Simulation summary

Calculations on Heusler Co₂SnTi [Fm3̄m, no. 225] with BLYP yield a cell volume (16 atoms) of 235.7 Å³ and a volume per atom of 14.73 Å³.
With r2SCAN, we obtain for Al₂Ir₂MgNiZr₃ [Amm2, no. 38] a cell volume (Z = 2) of 310.4 Å³.
With PBEsol, we obtain for ZrPtNi₄ intermetallic [F4̄3m, no. 216] a cell volume of 300.1 Å³ and a number of atoms in the cell of 24.
With PBEsol, we obtain for GePd₃Si₂TaTi₂ [Pm, no. 6] a cell volume V (Z = 1) of 133.4 Å³.
With PET-OMat-S (machine-learned potential), we obtain for Ge₆SSe₂Te₃ [C2/m, no. 12] a cell volume of 587.2 Å³ and a number of atoms in the cell of 24.
Calculations on hcp Zn with revTPSS yield a volume of the conventional unit cell of 27.62 Å³ and a number of atoms in the cell of 2.
Calculations on ordered K₀.₅Na₀.₅Co₂Se₂ [C2/m, no. 12] with SevenNet-l3i5 (machine-learned potential) yield a volume of the unit cell of 386.6 Å³ and a number of atoms in the cell of 20.
Calculations on PRuSe [P2₁/c, no. 14] with PBEsol yield a cell volume V (12 atoms) of 192.5 Å³.
With r2SCAN, we obtain for BHfNNb [R3m, no. 160] a cell volume V (hexagonal axes) of 145.0 Å³, a number of atoms in the cell of 12 and a volume per atom of 12.09 Å³.
Calculations on AlAsGaN [Pmn2₁, no. 31] with PBEsol+D4 yield a unit cell volume of 125.5 Å³ and a number of formula units Z of 2.
Calculations on Ca₂Cr₅La₈O₃₀Ti₅ [P1̄, no. 2] with r2SCAN+U yield a unit cell volume of 595.0 Å³, a number of atoms in the cell of 50 and a volume per atom of 11.90 Å³.
Calculations on Ta₂NbAu₆ intermetallic [R3̄m, no. 166] with BEEF-vdW yield a unit cell volume (hexagonal axes) of 481.3 Å³, a number of atoms in the cell of 27 and a volume per atom of 17.83 Å³.
Calculations on Ca₂Cl₂FH [P4̄m2, no. 115] with r2SCAN+D3(BJ) yield a unit-cell volume (6 atoms) of 99.54 Å³.
With r2SCAN, we obtain for CaIrSi₃ (calcium iridium silicide) [I4mm, no. 107] a unit cell volume of 172.9 Å³, a number of formula units Z of 2 and a volume per atom of 17.29 Å³.
Calculations on NaBeAs (sodium beryllium arsenide) [P4/nmm, no. 129] with r2SCAN yield a volume of the conventional unit cell (6 atoms) of 103.2 Å³ and a volume per atom of 17.21 Å³.
Calculations on Al₃AsBi₃In [Amm2, no. 38] with PBEsol yield a unit cell volume of 494.5 Å³ and a number of atoms in the cell of 16.